{"formula": "LiCuSbO4", "sg": "P2/c", "xc": "r2SCAN+D4", "volume of the unit cell [Å³]": 156.4, "number of formula units Z": 2}
{"formula": "CuGaTe2", "sg": "R-3m", "xc": "PET-OMat-S (machine-learned potential)", "volume of the unit cell (hexagonal axes, Z = 3) [Å³]": 276.5}
{"formula": "Hf3CN2", "sg": "P6_322", "xc": "GGA-PBEsol", "volume of the unit cell (12 atoms) [Å³]": 139.7, "volume per atom [Å³]": 11.64}
{"formula": "SrAlGaS4", "sg": "I222", "xc": "SCAN", "volume of the unit cell [Å³]": 329.8, "number of formula units Z": 2}
{"formula": "Zn2Pd3Pt3", "sg": "Pmmm", "xc": "GGA-PBEsol", "volume of the unit cell (Z = 1) [Å³]": 115.4}
{"formula": "Rb2GeAs2", "sg": "Ibam", "xc": "HSE", "volume of the unit cell [Å³]": 681.1, "number of formula units Z": 4}
{"formula": "Ru3Pt5Al8", "sg": "Pm-3m", "xc": "GGA-PBEsol", "volume of the unit cell (Z = 1) [Å³]": 219.5}
{"formula": "rock-salt LiCl", "sg": "Fm-3m", "xc": "MACE-MPA-0 (machine-learned potential)", "volume of the unit cell (8 atoms) [Å³]": 139.3, "volume per atom [Å³]": 17.41}
{"formula": "ordered ZnIn1.5Ga0.5O4", "sg": "R-3m", "xc": "r2SCAN+D4", "volume of the unit cell (hexagonal axes) [Å³]": 504.5, "number of atoms in the cell": 42}
{"formula": "MgHg2Te3", "sg": "I-4m2", "xc": "GGA-PBEsol", "volume of the unit cell (Z = 2) [Å³]": 409.2}
{"formula": "MgTiO3", "sg": "P4mm", "xc": "GGA-PBEsol", "volume of the unit cell (5 atoms) [Å³]": 61.14}
{"formula": "SnSi3O8", "sg": "C2", "xc": "SevenNet-0 (machine-learned potential)", "volume of the unit cell [Å³]": 397.0, "number of formula units Z": 2}
{"formula": "Ca2Ti2SnO8", "sg": "C2/m", "xc": "rigid-ion Morse (force field)", "volume of the unit cell [Å³]": 341.4, "number of formula units Z": 2, "volume per atom [Å³]": 13.13}
{"formula": "Sr3Ni4Pt2Zn6", "sg": "I4/mmm", "xc": "r2SCAN+rVV10", "volume of the unit cell (Z = 2) [Å³]": 536.1, "volume per atom [Å³]": 17.87}
{"formula": "BaZrAg2Sb4", "sg": "P4mm", "xc": "DFT-LDA", "volume of the unit cell [Å³]": 197.9, "number of formula units Z": 1}
{"formula": "LaNaOTe", "sg": "P4/nmm", "xc": "GGA-PBEsol", "volume of the unit cell [Å³]": 185.9, "number of atoms in the cell": 8}
{"formula": "WO3", "sg": "Cmcm", "xc": "SevenNet-0+D3(BJ) (machine-learned potential)", "volume of the unit cell [Å³]": 258.7, "number of formula units Z": 4}
{"formula": "CoGa2O5", "sg": "P-1", "xc": "r2SCAN+U", "volume of the unit cell (32 atoms) [Å³]": 317.4}
{"formula": "Cs2ZrSe3", "sg": "Cmcm", "xc": "AM05", "volume of the unit cell (Z = 4) [Å³]": 901.0}
{"formula": "Sc6C2O2N", "sg": "C2/m", "xc": "GGA-PBEsol", "volume of the unit cell (Z = 2) [Å³]": 278.7}
{"formula": "Zr3Zn3N", "sg": "Fd-3m", "xc": "r²SCAN", "volume of the unit cell (Z = 16) [Å³]": 1764}
{"formula": "Zr2WSn", "sg": "F-43m", "xc": "r²SCAN", "volume of the unit cell (Z = 4) [Å³]": 315.4, "volume per atom [Å³]": 19.71}
{"formula": "tetragonal PbTiO3", "xc": "GGA-PBEsol", "volume of the unit cell (Z = 1) [Å³]": 63.55, "volume per atom [Å³]": 12.71}
{"formula": "Y4Co2InGa3", "sg": "Cm", "xc": "GGA-PBEsol", "volume of the unit cell [Å³]": 408.4, "number of formula units Z": 2, "volume per atom [Å³]": 20.42}